DFT results

1. CoNiGa2 (P4/mmm): r²SCAN size of the Ni NMR quadrupolar coupling C_Q 2.46 MHz, max. NQR freq. (Ni) 1.23 MHz, electric field gradient (EFG) V_zz at gallium nuclei 0.50 ×10²¹ V/m², quadrupole asymmetry parameter for gallium 0.00, size of the Ga NMR quadrupolar coupling C_Q 2.06 MHz, max. NQR freq. (Ga) 1.03 MHz
2. tetragonal Ca2Au3Zn4Al (No. 115): r²SCAN wavelength of the reflectance dip 700 nm, reflectivity at the dip wavelength 71 %
3. tetragonal K2CoNpO6 (No. 139): r2SCAN+U electron density-of-states effective mass 49 m_e, N_C (300 K) 8.6e+21 cm^-3, energy separation to the next conduction band of the same spin 0.00 eV, effective mass (holes) 2.4 m_e, effective hole mass for density of states calculations 6.5 m_e, hole effective density of states (Nv) at 300 K 4.1e+20 cm^-3
4. orthorhombic Nb4FeC2 (No. 63): r²SCAN magnetic polarization J 0.21 T, P(E_F) 21 %
5. orthorhombic Ca2Pd2ZnGa (No. 72): r²SCAN V/N 21.1 A^3/atom
6. RbLa2CuS4 (Cmcm): r2SCAN+rVV10 Bader volume averaged over Rb sites 27.0 Å³, Bader volume averaged over La sites 21.1 Å³, Bader volume averaged over Cu sites 14.4 Å³, Bader volume averaged over S sites 31.3 Å³
7. SnTa2O6 (C2/c), Dy on Sn's site, in the growth that favours it most: r2SCAN with HSE06 band edges (remark: further charges may be stable) formation energy in the +1 charge state with the Fermi level at the valence band maximum -0.49 eV
8. monoclinic BaZn3S4 (No. 3): r²SCAN bulk modulus K 38 GPa
9. LaMgPd2In4 (Amm2): r²SCAN spectral width of the hyperbolic regime 0.00 eV, mean ε2 over 800–2500 nm (interband only, no Drude term) 43
10. trigonal Sr3Al2WO9 (No. 164), holes: HSE06+SOC peak relaxation-time-normalized power factor at 300 K 21 ×10¹⁰ W/(m K² s), peak relaxation-time-normalized power factor at 600 K 52 ×10¹⁰ W/(m K² s), peak relaxation-time-normalized power factor at 900 K 71 ×10¹⁰ W/(m K² s)
11. monoclinic In3AsP2 (No. 9): r2SCAN+rVV10 bulk modulus K 67 GPa
12. RhPd2Au (R-3m): r²SCAN magnetic polarization J 0.38 T, P(E_F) -57 %
13. hexagonal Ca5Ga2Al3Sn (No. 187): r²SCAN plasma energy 2.45 eV, Fermi-surface rms average of v_F 3.91 ×10⁵ m/s, resistivity–mean free path product (ρλ) 34.9 ×10⁻¹⁶ Ω m², ω_p,min 2.37 eV, maximum plasma frequency 2.49 eV, ρ × λ (best axis) 32.6 ×10⁻¹⁶ Ω m²
14. rhombohedral Sc3Ru4Sn (No. 166): r²SCAN N_3d(E_F) of Sc in states/(eV·Sc atom) 0.26, N_4d(E_F) of Ru in states/(eV·Ru atom) 0.82, N_5s(E_F) of Sn in states/(eV·Sn atom) 0.041, N_5p(E_F) of Sn in states/(eV·Sn atom) 0.27
15. monoclinic Ra2N2I (No. 15): r2SCAN+rVV10 DOS(E_F) (with SOC) 0.34 per eV per atom
16. orthorhombic Mg5Y (No. 65), +3.6% shear strain between [001] and [100]: revTPSS calculated VBM–CBM gap 0.00 eV
17. tetragonal Ti3PtN (No. 140): r²SCAN ε_2 at 0.5 eV excluding the intraband (Drude) term 39, ε_2 at 0.75 eV excluding the intraband (Drude) term 36, ε_2 at 1 eV excluding the intraband (Drude) term 32, ε_2 at 1.25 eV excluding the intraband (Drude) term 32, ε_2 at 1.5 eV excluding the intraband (Drude) term 28, ε_2 at 2 eV excluding the intraband (Drude) term 18
18. zinc-blende AlAs (No. 216), H interstitial neighboring Be on the Al site: HSE06 pair binding energy (energy released on pairing) for (Be_Al–H_i)^{×} formed from Be_Al′ + H_i^{•} 0.95 eV
19. Pb4S3Se (Cmmm), neutral Se-on-Pb antisite (site 3 of 4), 32-atom cell: LDA calculated maximum gap around the Fermi energy 0.350 eV, calculated energy of the lowest unoccupied state relative to the highest occupied state 0.350 eV
20. cubic ScHfCuGa (No. 216): r²SCAN magnetic moment on the scandium atom 0.26 μB, magnetic moment on the hafnium atom 0.25 μB, magnetic moment on the copper atom 0.05 μB, magnetic moment on the gallium atom -0.03 μB
21. triclinic Tb2CuGe4O12 (No. 2): r²SCAN bulk modulus K 103 GPa
22. rhombohedral Bi2Sn3Se6 (No. 166): r2SCAN+rVV10 calculated lowest direct bandgap 0.35 eV, calculated band gap with SOC 0.00 eV
23. trigonal AsTe (No. 164): r2SCAN+rVV10 avg. Bader charge (As) 0.11 e, avg. Bader charge (Te) -0.11 e
24. tetragonal Ru2AlAs (No. 123): r²SCAN Bader volume averaged over Ru sites 17.5 Å³, Bader volume averaged over Al sites 5.1 Å³, Bader volume averaged over As sites 13.7 Å³
25. orthorhombic Pd5Ag3 (No. 65), +1.6% uniaxial strain along [010], other dimensions held: EAM (force field) total energy per atom referenced to zero strain 2.128 meV per atom, σ (uniaxial, tension positive) 2.692 GPa
26. cubic CuSbF6 (No. 225): r²SCAN formation enthalpy -2.18 eV atom⁻¹
27. monoclinic KAgZrTe3 (No. 11): r2SCAN+rVV10 ρ 5.62 g/cm3, energy above the lowest-energy combination of other phases -45 meV per atom, cohesive energy (E_coh) 3.88 eV atom⁻¹
28. MgIrO4 (P21/c): r²SCAN maximum spin moment within an atomic sphere 0.76 μB, E(best non-AM order) − E(best AM order) -6.1 meV per magnetic atom
29. monoclinic LaCuAg (No. 12): r²SCAN stiffness coefficient c44 27.6 GPa, stiffness coefficient c55 18.0 GPa, stiffness coefficient c66 24.8 GPa, stiffness coefficient c15 4.3 GPa, stiffness coefficient c25 6.6 GPa, stiffness coefficient c35 -2.1 GPa
30. Ru3Zn (P-6m2): r²SCAN electric field gradient (EFG) V_zz at zinc nuclei -5.33 ×10²¹ V/m², quadrupole asymmetry parameter for zinc 0.00, size of the Zn NMR quadrupolar coupling C_Q 15.7 MHz, max. NQR freq. (Zn) 4.72 MHz
31. rhombohedral Rb4CdP2 (No. 166): PET-MAD-S 1.6 (machine-learned potential) G_VRH 6.04 GPa, polycrystalline Young's modulus (Hill) 16.02 GPa, elastic stiffness constant C11 24.30 GPa, elastic stiffness constant C12 11.23 GPa, elastic stiffness constant C13 9.32 GPa, elastic stiffness constant C33 31.31 GPa
32. tetragonal MgHgTe2 (No. 122), Mg-on-Hg antisite, in the growth that favours it most: r2SCAN+rVV10 with HSE06 band edges defect formation energy E^f for a mid-gap Fermi level -0.03 eV